Simulation summary

Task: estimate the PET-MAD-S 1.6 (machine-learned potential) result for Pd4CuIn intermetallic (C2/m, No. 12).
Answer: conventional cell volume 182.2 Å³ and number of formula units Z 2

Task: estimate the PBE+D3(BJ) result for zinc-blende gallium monophosphide (F-43m, No. 216).
Answer: conventional cell volume 163.0 Å³, number of atoms in the cell 8 and volume per atom 20.38 Å³

Task: estimate the PET-MAD-S 1.6 (machine-learned potential) result for Ta3Mo5 intermetallic (Fmmm, No. 69).
Answer: conventional cell volume 527.2 Å³ and number of atoms in the cell 32

Q: What does r2SCAN+rVV10 give for Cs2Tl3I7 (P4/mmm)?
A: The conventional cell volume (12 atoms) is 563.3 Å³.

Q: What does r2SCAN+rVV10 give for Y5HfSb6 (yttrium hafnium antimonide) (C2/m, No. 12)?
A: The conventional cell volume (Z = 2) is 681.1 Å³.

Task: estimate the r2SCAN meta-GGA result for K2MgGeS4 (I-4, No. 82).
Answer: conventional cell volume 421.4 Å³, number of atoms in the cell 16 and volume per atom 26.34 Å³

Task: estimate the r2SCAN+U+rVV10 result for RbBaMoSCl4 (C2/m, No. 12).
Answer: conventional cell volume (32 atoms) 851.5 Å³

Q: What does PET-MAD-S 1.6 (machine-learned potential) give for Al3InGa4As8 (aluminum indium gallium arsenide) (P3m1, No. 156)?
A: The conventional cell volume is 376.7 Å³, the number of formula units Z is 1 and the volume per atom is 23.54 Å³.

Q: What does r2SCAN+D3(BJ) give for W2MoS2Se2Te2 (P3m1, No. 156)?
A: The conventional cell volume (9 atoms) is 195.3 Å³.

Q: What does r2SCAN+rVV10 give for CsTl2LaSeS2 (P21/m)?
A: The conventional cell volume is 487.8 Å³ and the number of formula units Z is 2.

Q: What does r2SCAN meta-GGA give for ScGaAl2 (P4/mmm)?
A: The conventional cell volume (4 atoms) is 67.28 Å³.

Task: estimate the AM05 result for VFeCoSi (vanadium iron cobalt silicide) (F-43m, No. 216).
Answer: conventional cell volume 173.7 Å³, number of formula units Z 4 and volume per atom 10.86 Å³

Q: What does revPBE give for rock-salt RbF (Fm-3m)?
A: The conventional cell volume is 204.4 Å³ and the number of atoms in the cell is 8.

Q: What does r2SCAN meta-GGA give for Ag4ZnGa3 intermetallic (Immm, No. 71)?
A: The conventional cell volume is 271.4 Å³ and the number of formula units Z is 2.

Q: What does DFT-LDA give for tin(IV) oxide (P2/m, No. 10)?
A: The conventional cell volume (Z = 4) is 150.6 Å³.

Q: What does r2SCAN+U give for CuVO4 (copper vanadium oxide) (P-1, No. 2)?
A: The conventional cell volume (Z = 2) is 122.5 Å³.

Q: What does r2SCAN meta-GGA give for Sr2HfO4 (strontium hafnium oxide) (P42/ncm, No. 138)?
A: The conventional cell volume is 426.2 Å³, the number of formula units Z is 4 and the volume per atom is 15.22 Å³.

Task: estimate the DFT (PBEsol) result for stannite-type Ag2ZnGeSe4.
Answer: conventional cell volume 387.7 Å³ and number of formula units Z 2

Q: What does rev-vdW-DF2 give for 1T-platinum disulphide?
A: The conventional cell volume is 54.39 Å³, the number of atoms in the cell is 3 and the volume per atom is 18.13 Å³.

Q: What does r2SCAN meta-GGA give for Pb2YSbO6 (Fm-3m, No. 225)?
A: The conventional cell volume (Z = 4) is 578.8 Å³ and the volume per atom is 14.47 Å³.

Q: What does DFT (PBEsol) give for Mg3Sc4Ir (P4/mmm)?
A: The conventional cell volume is 169.1 Å³, the number of atoms in the cell is 8 and the volume per atom is 21.14 Å³.

Q: What does r2SCAN meta-GGA give for Hg3HfSe2F6 (P-3m1)?
A: The conventional cell volume (Z = 1) is 232.1 Å³.

Q: What does GFN1-xTB (tight binding) give for fcc iridium?
A: The conventional cell volume is 60.91 Å³ and the number of atoms in the cell is 4.

Task: estimate the DFT (PBEsol) result for AgPS3 (C2/m).
Answer: conventional cell volume (20 atoms) 415.2 Å³

Q: What does PW91 give for ScGaN2 (R-3m)?
A: The conventional cell volume (hexagonal axes) is 127.2 Å³ and the number of formula units Z is 3.

Task: estimate the MACE-MPA-0 (machine-learned potential) result for Nb3VO6 (P6322).
Answer: conventional cell volume 246.2 Å³, number of atoms in the cell 20 and volume per atom 12.31 Å³

Q: What does r2SCAN meta-GGA give for C3Si7 (Cm)?
A: The conventional cell volume (20 atoms) is 271.7 Å³.

Q: What does HSE06 hybrid DFT give for ZrGeO4 (I41/a)?
A: The conventional cell volume is 249.4 Å³ and the number of atoms in the cell is 24.

Task: estimate the DFT (PBE) result for Au2AgSn intermetallic (P-6m2, No. 187).
Answer: conventional cell volume (4 atoms) 90.68 Å³ and volume per atom 22.67 Å³

Q: What does MACE-MPA-0 (machine-learned potential) give for ferroelectric lithium metatantalate?
A: The conventional cell volume (hexagonal axes, 30 atoms) is 326.0 Å³ and the volume per atom is 10.87 Å³.

Task: estimate the r2SCAN meta-GGA result for Ag4FeIr3(SO4)8 (C2/m).
Answer: conventional cell volume (Z = 2) 1211 Å³

Q: What does r2SCAN meta-GGA give for K2Pd3O4 (Fmmm)?
A: The conventional cell volume (Z = 4) is 605.5 Å³ and the volume per atom is 16.82 Å³.